Simulation summary

Crystal	Space group	Method	Lattice thermal conductivity at room temperature from the Slack model [W/(m K)]
trigonal YGeAsO6	P312	Slack's formula on r²SCAN's elastic constants	15.3
monoclinic CoAl(BO3)2	P2/c	Slack's formula on r²SCAN's elastic constants	30.0